Calculated properties

crystal & symmetry & system & method & remark & result \\
\hline
Ho1 P5 & P21/m, No. 11 & - & DFT-r2SCAN & - & mean longitudinal polar phonon 24 meV \\
Rb4Pd3Br10 & I4/mmm & - & r2SCAN+rVV10 & - & states at the Fermi level per eV per atom of its element (Pd 4d) 0.45; states at the Fermi level per eV per atom of its element (Br 4p) 0.15 \\
Ca3Ni4Si4 & Immm & (114) surface, no spin & DFT-r2SCAN & - & work function 3.78 eV \\
Mg2 O14 Sb3 Y3 & R-3m, No. 166 & mobile electrons & r2SCAN + SOC & - & highest power factor over relaxation time (300 K) 2.6 ×10¹⁰ W/(m K² s); highest power factor over relaxation time (600 K) 7.2 ×10¹⁰ W/(m K² s); highest power factor over relaxation time (900 K) 13 ×10¹⁰ W/(m K² s) \\
Al2 Ca2 O5 & Fmmm, No. 69 & missing Al atom, at (0.32, 0, 0), Wyckoff 8g, synthesis conditions most conducive to this defect & r2SCAN with HSE06 band edges & - & formation energy with Fermi level in mid gap 0.36 eV \\
C14H34B18CoOS4 & P1, No. 1 & - & r2SCAN+rVV10 & - & bulk over shear modulus 1.79; longitudinal sound speed 3.85 km/s; transverse sound speed 2.18 km/s; mean sound speed 2.42 km/s; Debye temperature 342 K; minimum lattice thermal conductivity 1.0 W/(m K) \\
ordered Ge0.5Si0.5O2 & P3121, No. 152 & N substitutional on O, 6c position, (x, y, z) = (0.13, 0.72, 0.79), growth chemical potentials minimizing the defect's E_form & r2SCAN with HSE06 band edges & - & formation energy with Fermi level in mid gap 3.17 eV \\
Ag3 Bi1 Te3 & R-3, No. 148 & - & r2SCAN and r2SCAN+rVV10 & - & static dielectric constant 66.2 \\
B2 CoFe & Pm-3m & -2% biaxial strain in the (111) plane & DFT-HSE06 & without LO-TO splitting & highest zone-center phonon 301 cm⁻¹ \\
Cs3B6H12S4Br & P63mc & - & DFT-r2SCAN & signs depend on the cell's orientation & electrons' part of the Pockels coefficient (r33) -0.23 pm/V; electrons' part of the Pockels coefficient (r13) 0.00 pm/V; electrons' part of the Pockels coefficient (r51) 0.00 pm/V \\
Ag4 Cu3 & R-3m, No. 166 & (0001) facet & the study of adsorption in HSE06+D4 (starting from r2SCAN's structures) & - & adsorption energy of O by HSE06+D4 2.60 eV; adsorption energy of OH by HSE06+D4 0.72 eV; adsorption energy of O less that of OH by HSE06+D4 1.88 eV \\
β-SnB4O7 & - & - & Boltzmann equation in r2SCAN & - & share of the lattice thermal conductivity that is tunnelling between modes at 300 K by the Boltzmann equation in r2SCAN 7.20 %; ratio of the best direction's lattice thermal conductivity to the worst's at 300 K by the Boltzmann equation in r2SCAN 2.01; lattice thermal conductivity in its worst direction at 300 K by the Boltzmann equation in r2SCAN 4.06 W/(m K); mean width of the phonons, as a share of their frequency, at 300 K by the Boltzmann equation in r2SCAN 1.12 %; mean lattice thermal conductivity in r2SCAN at 300 K 6.74 W/(m K) \\
γ-WO3 & - & biaxially strained by +0.5% in the (010) plane & DFT-PBEsol & doubtful & hole mass (harmonic mean over directions) 1.909 m_e \\
Al4 Au1 Y2 Zn3 & P-4m2, No. 115 & - & DFT-r2SCAN & - & reflectance (450 nm) 54 %; reflectance (550 nm) 56 %; reflectance (633 nm) 53 %; reflectance (650 nm) 52 % \\
Mg1 N4 Nb2 Sc1 & P2/m, No. 10 & - & DFT-r2SCAN & - & resistivity times mean free path along worst axis 22.2 ×10⁻¹⁶ Ω m² \\
Zr4NiP & P4/mcc & - & DFT-r2SCAN & - & unscreened plasma energy of free electrons 2.78 eV; least unscreened plasma energy over polarisations 2.56 eV; lowest plasmon 17.75 eV; plasmonic quality −ε1/ε2 at 633 nm 0.06; sunlight absorbed by an opaque piece 40 %; daylight through a 10 nm film 22 % \\
C5 Si2 Ta1 Ti2 & P3m1, No. 156 & - & DFT-PBEsol & - & density of states within about 0.2 eV of the Fermi level 0.369 states/eV per atom; shear modulus (Hill average) 71.73 GPa; Young's modulus (Hill average) 191.2 GPa; elastic constant C11 330.4 GPa; elastic constant C12 123.7 GPa; elastic constant C13 127.2 GPa \\
Ca1 Ga1 Ge1 Pt2 & P4/nmm, No. 129 & - & DFT-r2SCAN & - & interband ε2 (3 eV) 6.5; interband ε2 (5 eV) 6.4 \\
Mg1 P4 & P21/c, No. 14 & - & DFT-HSE06 & - & lattice thermal conductivity along a at 300 K by the Boltzmann equation in HSE06 6.74 W/(m K); lattice thermal conductivity along b at 300 K by the Boltzmann equation in HSE06 7.89 W/(m K); lattice thermal conductivity along c at 300 K by the Boltzmann equation in HSE06 9.03 W/(m K); free path beyond which half of the heat is carried at 300 K by the Boltzmann equation in HSE06 48.9 nm; mean lattice thermal conductivity with one isotope of each element at 300 K by the Boltzmann equation in HSE06 7.85 W/(m K); share of the heat-carrying phonons' scattering that is by four-phonon collisions at 300 K by the Boltzmann equation in HSE06 10.0 % \\
Ag1 Au1 Sn2 & R3m, No. 160 & - & DFT-r2SCAN & - & formation energy 0.04 eV per atom \\
Ni2 Pt1 & C2/m, No. 12 & - & DFT-r2SCAN & - & mean Bader charge (Ni) 0.23 e; mean Bader charge (Pt) -0.46 e \\
Al1 As3 Ga7 N5 & P3m1, No. 156 & biaxially strained by -4.5% in the (0001) plane & SevenNet-0 (machine-learned potential) & without LO-TO splitting & highest zone-center phonon 466 cm⁻¹ \\
S3 Ti2 & Cc, No. 9 & - & DFT-r2SCAN & - & calculated band gap 0.00 eV \\
Fe2 Ru1 V1 & F-43m, No. 216 & - & r2SCAN + SOC & - & orbital moments (spins along a, V) -0.023 μB; orbital moments (spins along a, Ru) 0.025 μB \\